According to r2SCAN, garnet-type Ca3Zn3Te2O12 has a B0 of 120 GPa.
At the r2SCAN+U and HSE06 level, AlVO3 [P21/m] shows a highest polar LO phonon frequency of 911 1/cm.
At the HSE06 level, Ca12V7TcO32 [P1] shows a calculated electronic band gap of 3.0 eV.
According to r2SCAN+rVV10, C23H14O [P-1] has a Bader volume averaged over C sites of 10.5 Å³, a Bader volume averaged over H sites of 6.6 Å³ and a Bader volume averaged over O sites of 17.4 Å³.
According to r2SCAN+rVV10, Cs3ScSb2 [Ibam] has an elastic stiffness constant C44 of 5.3 GPa, an elastic stiffness constant C55 of 6.3 GPa and an elastic stiffness constant C66 of 4.1 GPa.
At the r2SCAN level, Rh2ZnIn [P4/mmm] shows an imaginary part of the interband dielectric function at 3 eV of 11 and an imaginary part of the interband dielectric function at 5 eV of 5.5.
According to r2SCAN, the LaPtSi2(150) surface [Cmcm] has an E_vac − EF of 3.8 eV.
According to r2SCAN+U, Li3Ni5O10 [P1] has a mass density of 4.76 g/cm^3 and a formation energy with respect to competing phases of 40 meV per atom.
According to r2SCAN, Pd4Ag5 [C2/m] ((001) in-plane biaxial strain of -1.5%) has a unit cell dimension a of 8.785 Å, a cell parameter along the b axis of 3.978 Å, a c-axis lattice parameter of 8.591 Å, a mass density of 11.13 g/cm^3, an average nearest-neighbor distance of 2.788 Å and a shortest Ag nearest-neighbour distance of 2.783 Å.
At the r2SCAN level, SrLaPt2In4 [Amm2] shows a Vzz at the Sr nucleus of 6.49 ×10²¹ V/m², a (Vxx − Vyy)/Vzz at the Sr site of 0.82, an absolute value of the nuclear quadrupole coupling constant of strontium of 47.9 MHz, a highest-frequency Sr NQR line of 7.52 MHz, a Vzz at the La nucleus of 14.1 ×10²¹ V/m² and a (Vxx − Vyy)/Vzz at the La site of 0.52.
At the r2SCAN with HSE06 band edges level, a Lu3Si5 contact on CdZnTe2(001) (remark: this method failed a lab check: a barrier's change between two contacts on one III–V crystal; this method failed a lab check: a barrier's change between two nitrides or other such compounds on Si or Ge) shows an Ec − EF at the interface of 0.637 eV and an EF − Ev at the interface of 0.840 eV.
According to r2SCAN+rVV10, Pca21 HfO2(100) on Cmc21 Si2N2O(110) has an ideal work of separation of 2.84 J/m^2, a shortest interfacial contact distance of 1.66 Å and an interface dipole barrier of -0.52 eV.
At the r2SCAN+rVV10 level, CF [P63mc] shows an electron effective mass for density of states calculations of 0.53 mₑ, a hole density-of-states effective mass of 3.33 mₑ, a closest approach in energy of the next band to the lowest conduction band in the vicinity of the CBM of 0.53 eV, a m*e along the lightest axis of 0.47 mₑ, an effective electron mass mn* in the direction of largest mass of 0.71 mₑ and an absolute CBM offset between spin channels of 0.00 eV.
At the r2SCAN+rVV10 with HSE06 band edges level, the rhombohedral GeTe(11-20)/LiTa3O8(110) interface shows a valence band offset ΔEv (positive if lower in LiTa3O8) of 4.73 eV and a conduction band offset ΔEc (positive if lower in LiTa3O8) of 0.53 eV.
According to HSE06, NaCa3RhO6 [R-3c] has a calculated electronic band gap of 1.4 eV.
According to PBE0, the (Al(Ga) + Vac(O)) complex in β-gallia (remark: Al_Ga–v_O(+2) has rearranged away from the named sites) has a trap level Et − Ev (0/2+) of 3.22 eV.
At the r2SCAN level, RbKGa3 [I4/mmm] shows a splitting of the top two valence bands of 0.50 eV.
At the SevenNet-0 (machine-learned potential) level, LaLu3Se4F4 [Imm2] (remark: without LO-TO splitting) shows a highest optical phonon frequency at Γ of 363 1/cm.
At the r2SCAN level, Y2Co5B2 [Cmcm] shows a saturation magnetization of 0.19 T and a spin polarization of the density of states at the Fermi level of -25 %.
According to r2SCAN, the 99Ru Mössbauer spectrum of YRu2As2 [I4/mmm] has a Ru Mössbauer isomer shift with respect to ruthenium metal of -0.58 mm/s, a Ru quadrupole interaction eQV_zz of -0.06 mm/s, a Vzz at the Ru nucleus of -0.84 ×10²¹ V/m² and a (Vxx − Vyy)/Vzz at the Ru site of 0.00.
At the r2SCAN+U level, K3FeOs2O9 [P-3m1] shows a Bader volume averaged over K sites of 14.9 Å³, a Bader volume averaged over Fe sites of 7.7 Å³, a Bader volume averaged over Os sites of 9.8 Å³ and a Bader volume averaged over O sites of 11.8 Å³.
According to r2SCAN, La3RuN [Pnma] has a Bader volume averaged over La sites of 23.6 Å³, a Bader volume averaged over Ru sites of 32.9 Å³ and a Bader volume averaged over N sites of 15.5 Å³.
At the r2SCAN level, NiRuP [F-43m] shows a Bader partial charge averaged over Ni sites of 0.19 e, a Bader partial charge averaged over Ru sites of 0.02 e and a Bader partial charge averaged over P sites of -0.21 e.
According to r2SCAN, Ca3Ni4Ga7 [C2/m] has a formation energy from the elements of -0.4 eV/atom.
According to r2SCAN shifted to the HSE06 gap, TiP2O7 [P21] has a long-wavelength limit of the optical refractive index n∞ of 1.76, an electronic contribution to the dielectric constant of 3.09, a refractive index at a wavelength of 589 nm of 1.80, a birefringence in the long-wavelength limit of 0.053, a birefringence Δn at 589 nm of 0.059 and an Abbe no. of 26.
At the PBE0 level, a Vac(O)× center (next to 1 Ni and 1 Sb) in Ba3NiSb2O9 [P-3m1] (30-atom host supercell) shows a calculated largest eigenvalue gap in the neighborhood of the Fermi level of 1.450 eV, a calculated gap between the highest occupied and lowest unoccupied levels of 1.450 eV, a total spin moment per cell of 4 μB and a maximum local spin moment of 1.770 μB.
At the r2SCAN level, CaCd2 [Imma] shows a minimum Cd–Cd interatomic distance of 2.85 Å and a shortest Ca–Cd distance of 3.34 Å.
At the r2SCAN+rVV10 level, Pnma YCuS2(101) on C2/m As2Te3(001) shows an ideal work of separation of 0.58 J/m^2, a shortest interfacial contact distance of 2.37 Å and an interface dipole barrier of 0.47 eV.
At the r2SCAN level, CeYP2 [R-3m] shows a density of states at the Fermi energy of 0.78 per eV per atom.
At the r2SCAN level, Mg2NiO3 [Immm] shows a maximum local spin moment of 1.636 μB.
At the r2SCAN level, La2Ru3Ga9 [Cmcm] shows a formation energy from the elements of -0.6 eV/atom.
According to r2SCAN, Ti2NiPdCu2Ga2 [P-4m2] has a Bader volume averaged over Ti sites of 9.8 Å³, a Bader volume averaged over Ni sites of 14.5 Å³, a Bader volume averaged over Pd sites of 18.5 Å³, a Bader volume averaged over Cu sites of 13.5 Å³ and a Bader volume averaged over Ga sites of 14.0 Å³.